First-principles data

Q: What does r²SCAN+U give for SrLaCoRuO6 (Pc)?
A: The dNN(Ru–O) is 1.94 angstrom, the dNN(Co–O) is 2.06 angstrom, the dNN(La–O) is 2.41 angstrom and the dNN(Sr–O) is 2.49 angstrom.

Q: What does DFT (r2SCAN) give for cubic intermetallic Mg3Ni2Ga (Fd-3m)?
A: The dNN(Ni–Ga) is 2.45 angstrom and the dNN(Mg–Ni) is 2.75 angstrom.

Task: estimate the DFT (r2SCAN) result for tetragonal Y2PtGe2 (yttrium platinum germanide) (P4/mbm).
Answer: nearest-neighbour spacing d(Ge–Ge) 2.60 angstrom, dNN(Pt–Ge) 2.60 angstrom and dNN(Y–Ge) 2.88 angstrom

Q: What does r²SCAN+U give for AgMo3O4(PO4)3 (P-1)?
A: The dNN(P–O) is 1.52 angstrom, the dNN(Mo–O) is 1.67 angstrom and the dNN(Ag–O) is 2.42 angstrom.

Q: What does DFT (r2SCAN) give for NaLiTlSb (F-43m)?
A: The dNN(Li–Tl) is 3.17 angstrom, the dNN(Na–Sb) is 3.17 angstrom and the dNN(Na–Tl) is 3.17 angstrom.

Q: What does r²SCAN+rVV10 give for monoclinic CrSbS4 (C2/m)?
A: The dNN(Cr–S) is 2.41 angstrom and the dNN(Sb–S) is 2.47 angstrom.

Task: estimate the DFT (r2SCAN) result for Ag3(AsO4)2 (P21/c).
Answer: dNN(As–O) 1.66 angstrom and dNN(Ag–O) 2.12 angstrom

Task: estimate the r²SCAN+U+rVV10 result for orthorhombic V2O2BrCl (Pmm2).
Answer: dNN(V–O) 1.96 angstrom, dNN(V–Cl) 2.39 angstrom and dNN(V–Br) 2.51 angstrom